Calculated properties

Bi2Ge2Se5 (P-3m1, trigonal) / r2SCAN+rVV10 / average volume per atom 25.9 Å³/atom
AlBNP (R3m, rhombohedral), cadmium atom occupying an aluminum lattice site, substituted fraction x = 1/13 / HSE06+D3(BJ) / calculated widest band gap in the vicinity of the Fermi level 1.529 eV / calculated highest occupied to lowest unoccupied eigenvalue gap 0.000 eV
C6H8BKN4 (Cmc21), holes / r2SCAN + spin-orbit coupling (remark: The holes are so heavy that they may hop rather than move in bands, which the calculation assumes) / S at carrier concentration 1e+18 cm⁻³ and T = 600 K 858 μV/K / S at carrier concentration 1e+19 cm⁻³ and T = 600 K 660 μV/K / S at carrier concentration 1e+20 cm⁻³ and T = 600 K 462 μV/K / S at carrier concentration 1e+21 cm⁻³ and T = 600 K 263 μV/K
SnGeO4 (Pmmm, orthorhombic), (1 0 0) surface plane, slab thickness = 7.6 Å / SCAN / VBM depth below vacuum 6.80 eV
Ta4NiPt (P4/mcc, tetragonal) / r2SCAN meta-GGA / average net Bader charge per Ta atom 0.78 e / average net Bader charge per Ni atom -1.41 e / average net Bader charge per Pt atom -1.70 e
BaIrO3 (P6_3mc, hexagonal) / HSE06 hybrid DFT / electronic DOS in a window of about ±0.2 eV centered on the Fermi energy 0.369 states/eV per atom
NiP2O7 (R-3, rhombohedral) / r2SCAN+U / electric field gradient Vzz at Ni -0.95 ×10²¹ V/m² / Ni-site field-gradient asymmetry parameter 0.00 / Ni quadrupolar coupling magnitude 3.72 MHz / maximum nickel nuclear quadrupole resonance (NQR) frequency 1.86 MHz / electric field gradient Vzz at P 5.06 ×10²¹ V/m² / P-site field-gradient asymmetry parameter 0.00
NaMgBr2Cl (Cmcm, orthorhombic) / r2SCAN meta-GGA / energy spacing of the two uppermost valence bands 0.11 eV